| formula | symmetry | functional | wavelength of the dip in R(λ) [nm] | dip reflectivity R_dip [%] |
|---|---|---|---|---|
| Hf₂Pd₃Hg | P4mm, #99 | r2SCAN meta-GGA | 630 | 41 |